Q: What does r2SCAN with HSE06 band edges give for a tin-on-silicon antisite defect in BaSnSi3O9 [P-6c2, No. 188]?
A: The unpaired electrons (charge +1) is 1, the unpaired electrons (charge 0) is 0.00, the unpaired electrons (charge -1) is 1 and the unpaired electrons (charge -2) is 0.00.

Q: What does r2SCAN+rVV10 with HSE06 band edges give for a phosphorus dopant on a sulfur site in KCuS [Pnma, No. 62]?
A: The unpaired electrons (charge 0) is 1 and the unpaired electrons (charge -1) is 0.00.

Task: estimate the r2SCAN with HSE06 band edges result for Sr on Zr's site in Sr6ZrO8 [Fm-3m].
Answer: unpaired electrons (charge 0) 2, unpaired electrons (charge -1) 1 and unpaired electrons (charge -2) 0.00

Q: What does r2SCAN with HSE06 band edges give for a fluorine dopant on an oxygen site in NaBS2O8 [P2/c, No. 13] (site 4g at 0.16 0.15 0.99)?
A: The unpaired electrons (charge +1) is 0.00, the unpaired electrons (charge 0) is 1 and the unpaired electrons (charge -1) is 0.00.

Task: estimate the r2SCAN with HSE06 band edges result for Pb vacancy in pre-perovskite PbTiO3 [I4/m] (remark: further charges may be stable).
Answer: unpaired electrons (charge +1) 1 and unpaired electrons (charge -2) 0.00

Task: estimate the r2SCAN with HSE06 band edges result for a thallium vacancy in TlAlSiO4 [Pnma, No. 62] (remark: further charges may be stable).
Answer: unpaired electrons (charge 0) 1 and unpaired electrons (charge -1) 0.00

Task: estimate the r2SCAN+rVV10 with HSE06 band edges result for Th on K's site in K2ThSeS2 [C2/m] (site 2d at 0 0.5 0.5).
Answer: unpaired electrons (charge +3) 0.00, unpaired electrons (charge +2) 1, unpaired electrons (charge +1) 2, unpaired electrons (charge 0) 3 and unpaired electrons (charge -1) 2

Q: What does r2SCAN with HSE06 band edges give for Al on Si's site in MgSiO3 [Pbca] (site 8c at 0.2 0.03 0.84)?
A: The unpaired electrons (charge 0) is 1 and the unpaired electrons (charge -1) is 0.00.